| crystal | space group | theory | remark | formation energy [eV per atom] | experiment |
|---|---|---|---|---|---|
| BaCdRb2Sb2 | Pmc21 | r²SCAN+rVV10 | - | -0.8 | - |
| Ga3O14Si2TaZn3 | P321 | DFT (LDA) | doubtful: it includes the strain energy of another functional's geometry | -2.5 | - |
| LaRuZn2 | C2/c | DFT-r2SCAN | - | -0.3 | - |
| As2Cu2LaSr | P-3m1 | DFT-r2SCAN | - | -1.0 | - |
| As8B16P7Sb | I-4 | r²SCANh | - | -0.2 | - |
| CaInPt | P-62m | DFT-r2SCAN | - | -0.9 | - |
| CoPd2Zr | P3m1 | DFT-r2SCAN | - | -0.5 | - |
| CsRbNa2Se2 | P4mm | PET-MAD-S 1.6 (machine-learned potential) | - | -1.3 | - |
| Mn5Ni2PdPt2 | P4/mmm | MACE-MPA-0 (machine-learned potential) | - | -0.2 | - |
| AlPt2SnSr | I-4m2 | optB88-vdW | - | -0.9 | - |
| tantalum carbide | P-62m | DFT-r2SCAN | - | -0.2 | TaC (cubic, Fm-3m): formation enthalpy = -142.7 kJ/mol (298 K) |
| K3S6U2Y | C2/m | r²SCAN+rVV10 | - | -1.9 | - |
| CuSn | R-3m | TPSS | - | 0.1 | - |
| CuPd2Ti3 | Cmmm | DFT-r2SCAN | - | -0.4 | - |
| S4Se2Ti3 | P3m1 | rev-vdW-DF2 | - | -1.2 | - |
| Co3Zr7 | P63mc | DFT-r2SCAN | - | -0.2 | - |